DFT results

Ti$_{4}$AlSi$_{7}$ (Pmm2, no. 25)
functional: DFT-r2SCAN
net moment per formula unit: 0.00 μB

LaYZnGaGeAsO$_{2}$ (R3m, no. 160)
functional: DFT-r2SCAN
net moment per formula unit: 0.00 μB

Re$_{3}$Fe (I4/mmm, no. 139)
functional: DFT-r2SCAN
net moment per formula unit: 0.00 μB

Cs$_{3}$CrF$_{6}$ (Fm-3m, no. 225)
functional: r2SCAN+rVV10
remark: another spin order may be lower
net moment per formula unit: 3.0 μB

Pb$_{2}$MgWO$_{6}$ (C2/m, no. 12)
functional: DFT-r2SCAN
net moment per formula unit: 0.00 μB

Na$_{2}$CaZrF$_{8}$ (I-4, no. 82)
functional: DFT-r2SCAN
net moment per formula unit: 0.00 μB

Cs3HgInTeS3 (P21/c)
functional: DFT-r2SCAN
net moment per formula unit: 0.00 μB

SeO (P2$_{1}$, no. 4)
functional: r2SCAN+rVV10
net moment per formula unit: 0.00 μB

K$_{2}$AuCoO$_{4}$ (Amm2, no. 38)
functional: r2SCAN+rVV10
remark: another spin order may be lower
net moment per formula unit: 2.0 μB

Co$_{2}$HfSnO$_{6}$ (P-3m1, no. 164)
functional: r2SCAN+U+rVV10
net moment per formula unit: 0.00 μB

Ti$_{3}$RuGa$_{2}$Ge$_{3}$ (P-42$_{1}$m, no. 113)
functional: DFT-r2SCAN
remark: the magnetic order is undecided
net moment per formula unit: 0.71 μB

ZrCoGe (Pnma, no. 62)
functional: DFT-r2SCAN
net moment per formula unit: 0.00 μB